First-principles data

| crystal | space group | system | theory | energy of formation [eV per atom] |
|---|---|---|---|---|
| tetragonal Al4IrRh3 | No. 123 | - | AM05 | -1.05 |
| monoclinic AgAsS2 | No. 9 | - | DFT-r2SCAN | -0.15 |
| YxLa1−xB4 (x = 0.5) | No. 127 | substitutionally disordered alloy | DFT-r2SCAN | -0.63 |
| InGa7As8 | R3m | - | PET-OMat-S+D3(BJ) (machine-learned potential) | -0.26 |